Simulation summary

Crystal  Space group  Method  Remark  Energy of formation [eV per atom]
Sc8ZnC4  C2/m  r²SCAN  -  -0.51
HgIn2O4  Fd-3m  r2SCAN+D3(BJ)  doubtful: it includes the strain energy of another functional's geometry  -1.47